DFT-r2SCAN gives Mn2RuIr9 (P4/mmm) (remark: metallic, and in good metals electrons carry most of the heat) a Pugh's ratio B/G of 1.58, a longitudinal sound velocity vL of 5.46 km s⁻¹, a speed of sound (transverse waves) of 3.20 km s⁻¹, a mean sound velocity vm of 3.55 km s⁻¹, a ΘD of 439 K and a minimum lattice thermal conductivity κ_min of 1.1 W/(m·K). r²SCAN+rVV10 predicts that Sr4OCl6 (P63mc) has a Pugh's ratio B/G of 2.46, a longitudinal sound velocity vL of 4.29 km s⁻¹, a speed of sound (transverse waves) of 2.20 km s⁻¹, a mean sound velocity vm of 2.47 km s⁻¹, a ΘD of 251 K and a minimum lattice thermal conductivity κ_min of 0.56 W/(m·K). r²SCAN+rVV10 predicts that TlNb2PS10 (Pc) has a Pugh's ratio B/G of 1.73, a longitudinal sound velocity vL of 3.42 km s⁻¹, a speed of sound (transverse waves) of 1.95 km s⁻¹, a mean sound velocity vm of 2.17 km s⁻¹, a ΘD of 228 K and a minimum lattice thermal conductivity κ_min of 0.51 W/(m·K). DFT-r2SCAN predicts that Cu4S2Cl5 (P-1) (remark: metallic, and in good metals electrons carry most of the heat) has a Pugh's ratio B/G of 2.50, a longitudinal sound velocity vL of 3.42 km s⁻¹, a speed of sound (transverse waves) of 1.75 km s⁻¹, a mean sound velocity vm of 1.96 km s⁻¹, a ΘD of 206 K and a minimum lattice thermal conductivity κ_min of 0.48 W/(m·K). r²SCAN+rVV10 gives InTeI (P21/c) a Pugh's ratio B/G of 2.23, a longitudinal sound velocity vL of 2.16 km s⁻¹, a speed of sound (transverse waves) of 1.14 km s⁻¹, a mean sound velocity vm of 1.28 km s⁻¹, a ΘD of 112 K and a minimum lattice thermal conductivity κ_min of 0.21 W/(m·K). DFT-r2SCAN predicts that CrMn2GaN (P4/mmm) (remark: metallic, and in good metals electrons carry most of the heat) has a Pugh's ratio B/G of 1.67, a longitudinal sound velocity vL of 5.77 km s⁻¹, a speed of sound (transverse waves) of 3.33 km s⁻¹, a mean sound velocity vm of 3.70 km s⁻¹, a ΘD of 476 K and a minimum lattice thermal conductivity κ_min of 1.3 W/(m·K). DFT-r2SCAN predicts that HfZr2Si2 (P4/mbm) (remark: metallic, and in good metals electrons carry most of the heat) has a Pugh's ratio B/G of 1.42, a longitudinal sound velocity vL of 6.06 km s⁻¹, a speed of sound (transverse waves) of 3.65 km s⁻¹, a mean sound velocity vm of 4.04 km s⁻¹, a ΘD of 455 K and a minimum lattice thermal conductivity κ_min of 1.1 W/(m·K). DFT-r2SCAN predicts that Cu2AlSeS2 (Cc) (remark: metallic, and in good metals electrons carry most of the heat) has a Pugh's ratio B/G of 3.02, a longitudinal sound velocity vL of 5.22 km s⁻¹, a speed of sound (transverse waves) of 2.50 km s⁻¹, a mean sound velocity vm of 2.81 km s⁻¹, a ΘD of 314 K and a minimum lattice thermal conductivity κ_min of 0.80 W/(m·K). r²SCAN+rVV10 gives C4H4BrN2O3Rb (P21/c) a Pugh's ratio B/G of 1.92, a longitudinal sound velocity vL of 3.37 km s⁻¹, a speed of sound (transverse waves) of 1.87 km s⁻¹, a mean sound velocity vm of 2.08 km s⁻¹, a ΘD of 264 K and a minimum lattice thermal conductivity κ_min of 0.72 W/(m·K). r²SCAN+U predicts that SrLaMnSnO6 (P1) has a Pugh's ratio B/G of 2.05, a longitudinal sound velocity vL of 6.24 km s⁻¹, a speed of sound (transverse waves) of 3.39 km s⁻¹, a mean sound velocity vm of 3.78 km s⁻¹, a ΘD of 481 K and a minimum lattice thermal conductivity κ_min of 1.3 W/(m·K). DFT-r2SCAN gives SrPtGe (I41md) (remark: metallic, and in good metals electrons carry most of the heat) a Pugh's ratio B/G of 2.44, a longitudinal sound velocity vL of 3.92 km s⁻¹, a speed of sound (transverse waves) of 2.02 km s⁻¹, a mean sound velocity vm of 2.26 km s⁻¹, a ΘD of 234 K and a minimum lattice thermal conductivity κ_min of 0.54 W/(m·K). DFT-r2SCAN gives NiCu4Zn4 (I4/mmm) (remark: metallic, and in good metals electrons carry most of the heat) a Pugh's ratio B/G of 3.02, a longitudinal sound velocity vL of 4.78 km s⁻¹, a speed of sound (transverse waves) of 2.29 km s⁻¹, a mean sound velocity vm of 2.58 km s⁻¹, a ΘD of 333 K and a minimum lattice thermal conductivity κ_min of 0.98 W/(m·K). DFT-r2SCAN predicts that Ba2Zn2As2O (P63/mmc) has a Pugh's ratio B/G of 1.61, a longitudinal sound velocity vL of 4.31 km s⁻¹, a speed of sound (transverse waves) of 2.51 km s⁻¹, a mean sound velocity vm of 2.78 km s⁻¹, a ΘD of 290 K and a minimum lattice thermal conductivity κ_min of 0.64 W/(m·K). DFT-r2SCAN gives SrPtIn5 (P4/mmm) (remark: metallic, and in good metals electrons carry most of the heat) a Pugh's ratio B/G of 1.94, a longitudinal sound velocity vL of 3.45 km s⁻¹, a speed of sound (transverse waves) of 1.91 km s⁻¹, a mean sound velocity vm of 2.13 km s⁻¹, a ΘD of 217 K and a minimum lattice thermal conductivity κ_min of 0.47 W/(m·K). DFT-r2SCAN predicts that ZrPt12Sn3 (P4/mmm) (remark: metallic, and in good metals electrons carry most of the heat) has a Pugh's ratio B/G of 3.15, a longitudinal sound velocity vL of 4.24 km s⁻¹, a speed of sound (transverse waves) of 2.00 km s⁻¹, a mean sound velocity vm of 2.25 km s⁻¹, a ΘD of 265 K and a minimum lattice thermal conductivity κ_min of 0.71 W/(m·K). DFT-r2SCAN gives Hf2Cu4ZnAl (P-3m1) (remark: metallic, and in good metals electrons carry most of the heat) a Pugh's ratio B/G of 2.02, a longitudinal sound velocity vL of 4.93 km s⁻¹, a speed of sound (transverse waves) of 2.69 km s⁻¹, a mean sound velocity vm of 3.00 km s⁻¹, a ΘD of 363 K and a minimum lattice thermal conductivity κ_min of 0.95 W/(m·K).